Simulation summary

Ti5MoIr6 in Immm by r²SCAN → average net Bader charge per Ti atom 1.55 e, average net Bader charge per Mo atom 0.50 e, average net Bader charge per Ir atom -1.37 e
double perovskite Sr2MgMoO6 in I4/m, V(Mo) by r2SCAN with HSE06 band edges (remark: further charges may be stable) → ZPL (h⁺ capture at q = -2) 1.96 eV
Cu3Au2AgPb2 in Amm2 by r²SCAN → formation energy 0.10 eV/atom
Mo2N in Pmm2 by HSE → calculated electronic band gap 0.00 eV; vs experimental value: Mo2N (phase not stated): band gap 0 eV (a metal, no gap)
Mo2Sn3Pb in Fmm2 by GGA-PBEsol → lowest optical phonon frequency at Γ (imaginary shown as negative) 84.57 cm-1
Th2O2S in P-3m1 by r²SCAN → compression modulus 127 GPa
MgCd2O3 in Cc by r2SCAN with spin–orbit coupling (remark: The undoped crystal's own electrons and holes change the coefficient by 10 μV/K or more up to 10¹⁸ per cm³ at 900 K, and the second set's often at heavier doping and lower temperature too. Those values hang on the gap, and on giving electrons and holes the same relaxation time. r2SCAN usually makes a gap too narrow. HSE06 gives these bands a gap of 2.01 eV) → Seebeck coefficient at zero doping and 600 K with 1/τ(E) ∝ DOS(E) -834 uV/K, Seebeck coefficient at zero doping and 900 K with 1/τ(E) ∝ DOS(E) -533 uV/K
Pd6CuZn2 in Fmmm by r²SCAN (remark: metallic, and in good metals electrons carry most of the heat) → bulk modulus divided by modulus of rigidity 3.30, longitudinal speed of sound 4.68 km/s, S-wave velocity VS 2.17 km/s, mean acoustic wave velocity 2.44 km/s, Debye temperature (ΘD) 301 K, κL,min 0.86 W/mK
ordered Hf0.5Ti0.5O2 in P2/c, Al(Hf) by r2SCAN with HSE06 band edges (remark: further charges may be stable) → ZPL position for electron capture by a center of charge 0 3.95 eV, relaxation energy for electron capture in charge state 0 1.21 eV, average phonon energy ⟨ħω⟩ for electron trapping at a defect of charge 0 57 meV, lower bound on the electron–phonon coupling strength (Huang–Rhys S) for electron capture at defect charge 0 21.3, classical ΔEb for nonradiative electron capture at charge 0 1.54 eV, PL band maximum ħω_max for radiative capture of a CBM electron in charge state 0 2.73 eV
ordered Sc0.5In0.5N in R3m, uniaxial [0001] strain of -0.75% by PBEsol on HSE06 bands with spin–orbit coupling → 300 K electron mobility averaged over x, y and z 947.4 cm2/V·s, electron mobility parallel to the applied stress at 300 K 720.8 cm2/V·s, μn (⊥ stress, avg., 300 K) 1061 cm2/V·s, direction-averaged hole drift mobility at 300 K 28.30 cm2/V·s, μp (∥ stress, 300 K) 5.415 cm2/V·s, average hole mobility perpendicular to the stress at 300 K 39.73 cm2/V·s
coesite (SiO2), Fe(Si), Wyckoff site 8f, x = 0.22, y = 0.41, z = 0.46, optimal growth conditions for forming this defect by r2SCAN with HSE06 band edges → defect formation energy of the 0 charge state for EF at the valence band edge 2.47 eV, defect formation energy of the -1 charge state for EF at the valence band edge 5.07 eV, defect formation energy of the -2 charge state for EF at the valence band edge 12.11 eV, defect formation energy of the -3 charge state for EF at the valence band edge 20.46 eV
KAtCl4 in I4/mcm by r2SCAN+rVV10 shifted to the HSE06 gap → lowest photon energy with direct absorption coefficient α_dir ≥ 1 μm⁻¹ 3.49 eV, calculated absorption threshold measured from the band-gap energy 0.18 eV, lowest photon energy with direct absorption coefficient α_dir ≥ 10 μm⁻¹ 4.34 eV, direct absorption coefficient at 589 nm 0.00 per μm, limiting efficiency of a 0.5-micrometre-thick solar cell based on the direct absorption spectrum 0.9 %